[GGA-PBEsol] MgZnLa2In2 (Cmcm, orthorhombic) (remark: doubtful: it relaxed to a cell whose proportions differ from the given one's by over 8%): density of states within about 0.4 eV of the Fermi level = 0.930 states/eV per atom, shear modulus (Hill average) = 22.47 GPa, Young's modulus (Hill average) = 58.57 GPa, highest zone-centre vibration of the computed cell = 271.4 cm⁻¹, energy relative to the Immm order = 13.08 meV/atom, Poisson's ratio (Hill average) = 0.303
[GGA-PBEsol] Mg4LaZn8 (C2/m, monoclinic): density of states within about 0.4 eV of the Fermi level = 0.301 states/eV per atom
[MS-B86bl] NbWPtAl5 (Pmm2, orthorhombic): density of states within about 0.4 eV of the Fermi level = 0.427 states/eV per atom
[optB86b-vdW] Mn5FeGe3 (P63/mcm, hexagonal), neutral germanium vacancy (VGe), 36-atom cell: density of states within about 0.4 eV of the Fermi level = 0.948 states/eV per atom, spin polarisation near the Fermi level = -11.74 %, net spin moment of the cell = 62.47 μB, largest spin moment on one atom = 3.003 μB